DFT results

LuBi₂O₄Br in P4/mmm by r2SCAN -> lutetium electric field gradient (V_zz) -2.62 ×10²¹ V/m², η_Q(Lu) 0.00, size of the Lu NMR quadrupolar coupling C_Q 221 MHz, maximum lutetium nuclear quadrupole resonance (NQR) frequency 47.3 MHz, bismuth electric field gradient (V_zz) -24.9 ×10²¹ V/m², η_Q(Bi) 0.00
Sc-Zr-Pd compound ScZr₃Pd₄ in I4/mmm by r2SCAN -> scandium electric field gradient (V_zz) 0.46 ×10²¹ V/m², η_Q(Sc) 0.00, size of the Sc NMR quadrupolar coupling C_Q 2.44 MHz, maximum scandium nuclear quadrupole resonance (NQR) frequency 0.523 MHz, palladium electric field gradient (V_zz) -1.36 ×10²¹ V/m², η_Q(Pd) 0.52
indium tin selenide (InSnSe₂) in I4mm by r²SCAN+rVV10 -> indium electric field gradient (V_zz) -7.28 ×10²¹ V/m², η_Q(In) 0.00, size of the In NMR quadrupolar coupling C_Q 136 MHz, maximum indium nuclear quadrupole resonance (NQR) frequency 22.6 MHz, tin electric field gradient (V_zz) -14.1 ×10²¹ V/m², η_Q(Sn) 0.00
barium lead tin chloride (BaPbSnCl₆) in P4₂nm by r²SCAN+rVV10 -> tin electric field gradient (V_zz) -2.10 ×10²¹ V/m², η_Q(Sn) 0.94
CsMgAsCl₆ in P312 by r²SCAN+rVV10 -> cesium electric field gradient (V_zz) -7.80 ×10²¹ V/m², η_Q(Cs) 0.00, size of the Cs NMR quadrupolar coupling C_Q 0.647 MHz, maximum cesium nuclear quadrupole resonance (NQR) frequency 0.139 MHz, magnesium electric field gradient (V_zz) 0.043 ×10²¹ V/m², η_Q(Mg) 0.00
titanium palladium arsenide (TiPdAs) in Pnma by r2SCAN -> titanium electric field gradient (V_zz) -2.44 ×10²¹ V/m², η_Q(Ti) 0.29, size of the Ti NMR quadrupolar coupling C_Q 14.6 MHz, maximum titanium nuclear quadrupole resonance (NQR) frequency 3.10 MHz, arsenic electric field gradient (V_zz) 5.75 ×10²¹ V/m², η_Q(As) 0.33
Rb₂Pb₂(CO₃)₃ in I2₁3 by r2SCAN -> carbon electric field gradient (V_zz) 2.97 ×10²¹ V/m², η_Q(C) 0.05
Rb2BO2(OH) in Pnma by r2SCAN -> hydrogen electric field gradient (V_zz) 2.60 ×10²¹ V/m², η_Q(H) 0.04, size of the H NMR quadrupolar coupling C_Q 0.180 MHz, maximum hydrogen nuclear quadrupole resonance (NQR) frequency 0.137 MHz, boron electric field gradient (V_zz) 2.48 ×10²¹ V/m², η_Q(B) 0.72
Tm₄O₄(BO₃)Cl in P2₁/c by r2SCAN -> boron electric field gradient (V_zz) 2.83 ×10²¹ V/m², η_Q(B) 0.06, size of the B NMR quadrupolar coupling C_Q 2.78 MHz, maximum boron nuclear quadrupole resonance (NQR) frequency 1.39 MHz, chlorine electric field gradient (V_zz) 3.66 ×10²¹ V/m², η_Q(Cl) 0.33
YMgGaGe2 in P3m1 by r2SCAN -> yttrium electric field gradient (V_zz) 0.51 ×10²¹ V/m², η_Q(Y) 0.00, magnesium electric field gradient (V_zz) 0.25 ×10²¹ V/m², η_Q(Mg) 0.00, size of the Mg NMR quadrupolar coupling C_Q 1.22 MHz, maximum magnesium nuclear quadrupole resonance (NQR) frequency 0.365 MHz
PbCu₂SiS₄ in P3₂21 by r2SCAN -> lead electric field gradient (V_zz) -6.26 ×10²¹ V/m², η_Q(Pb) 0.98, copper electric field gradient (V_zz) -2.05 ×10²¹ V/m², η_Q(Cu) 0.45, size of the Cu NMR quadrupolar coupling C_Q 10.9 MHz, maximum copper nuclear quadrupole resonance (NQR) frequency 5.65 MHz
BaSeF in C2/m by r²SCAN+rVV10 -> barium electric field gradient (V_zz) 6.57 ×10²¹ V/m², η_Q(Ba) 0.63, size of the Ba NMR quadrupolar coupling C_Q 37.5 MHz, maximum barium nuclear quadrupole resonance (NQR) frequency 19.9 MHz, selenium electric field gradient (V_zz) 61.0 ×10²¹ V/m², η_Q(Se) 0.10
rubidium thallium rhodium oxide (Rb₂Tl₂RhO₆) in C2/m by r2SCAN -> rubidium electric field gradient (V_zz) -10.0 ×10²¹ V/m², η_Q(Rb) 0.14, size of the Rb NMR quadrupolar coupling C_Q 32.4 MHz, maximum rubidium nuclear quadrupole resonance (NQR) frequency 16.2 MHz, thallium electric field gradient (V_zz) 19.9 ×10²¹ V/m², η_Q(Tl) 0.00
cesium lead holmium chloride (CsPbHoCl₆) in P312 by r²SCAN+rVV10 -> chlorine electric field gradient (V_zz) -3.93 ×10²¹ V/m², η_Q(Cl) 0.66, size of the Cl NMR quadrupolar coupling C_Q 7.77 MHz, maximum chlorine nuclear quadrupole resonance (NQR) frequency 4.16 MHz
Ba2SrNpO6 in P21/c by r²SCAN+U -> barium electric field gradient (V_zz) -7.92 ×10²¹ V/m², η_Q(Ba) 0.02, size of the Ba NMR quadrupolar coupling C_Q 45.2 MHz, maximum barium nuclear quadrupole resonance (NQR) frequency 22.6 MHz, strontium electric field gradient (V_zz) 1.58 ×10²¹ V/m², η_Q(Sr) 0.29
Y₃Mg₃RhCuGa in P-6 by r2SCAN -> yttrium electric field gradient (V_zz) 4.07 ×10²¹ V/m², η_Q(Y) 0.20, magnesium electric field gradient (V_zz) 0.13 ×10²¹ V/m², η_Q(Mg) 0.75, size of the Mg NMR quadrupolar coupling C_Q 0.649 MHz, maximum magnesium nuclear quadrupole resonance (NQR) frequency 0.179 MHz
Sc₈P₃Te₃Se in R-3m by r2SCAN -> phosphorus electric field gradient (V_zz) 0.33 ×10²¹ V/m², η_Q(P) 0.99, tellurium electric field gradient (V_zz) -5.24 ×10²¹ V/m², η_Q(Te) 0.23, selenium electric field gradient (V_zz) -1.56 ×10²¹ V/m², η_Q(Se) 0.00
NiCu2Zn in C2/m by r2SCAN -> nickel electric field gradient (V_zz) 1.82 ×10²¹ V/m², η_Q(Ni) 0.17, size of the Ni NMR quadrupolar coupling C_Q 7.15 MHz, maximum nickel nuclear quadrupole resonance (NQR) frequency 3.59 MHz, copper electric field gradient (V_zz) 0.42 ×10²¹ V/m², η_Q(Cu) 0.26
potassium plutonium vanadium oxide (KPuVO₅) in C2/c by r²SCAN+U -> potassium electric field gradient (V_zz) -2.49 ×10²¹ V/m², η_Q(K) 0.90, size of the K NMR quadrupolar coupling C_Q 3.62 MHz, maximum potassium nuclear quadrupole resonance (NQR) frequency 2.04 MHz, vanadium electric field gradient (V_zz) 1.03 ×10²¹ V/m², η_Q(V) 0.61
nickel cobalt selenide (Ni₅CoSe₁₂) in C2/m by r²SCAN+rVV10 -> cobalt electric field gradient (V_zz) 2.34 ×10²¹ V/m², η_Q(Co) 0.00, size of the Co NMR quadrupolar coupling C_Q 23.8 MHz, maximum cobalt nuclear quadrupole resonance (NQR) frequency 5.09 MHz
lithium cobalt nitride (Li₈CoN₃) in C2/m by r2SCAN -> cobalt electric field gradient (V_zz) -2.19 ×10²¹ V/m², η_Q(Co) 0.48, size of the Co NMR quadrupolar coupling C_Q 22.2 MHz, maximum cobalt nuclear quadrupole resonance (NQR) frequency 4.64 MHz
Mg-Pt-Au compound Mg₂PtAu in P4/mmm by r2SCAN -> magnesium electric field gradient (V_zz) -0.07 ×10²¹ V/m², η_Q(Mg) 0.50, size of the Mg NMR quadrupolar coupling C_Q 0.330 MHz, maximum magnesium nuclear quadrupole resonance (NQR) frequency 0.095 MHz
Hf-Fe-Rh compound Hf₄FeRh₃ in P4/mmm by r2SCAN -> iron electric field gradient (V_zz) 1.90 ×10²¹ V/m², η_Q(Fe) 0.00
rubidium barium tantalum oxide (RbBa₃TaO₆) in R-3c by r2SCAN -> oxygen electric field gradient (V_zz) -1.15 ×10²¹ V/m², η_Q(O) 0.75, size of the O NMR quadrupolar coupling C_Q 0.712 MHz, maximum oxygen nuclear quadrupole resonance (NQR) frequency 0.196 MHz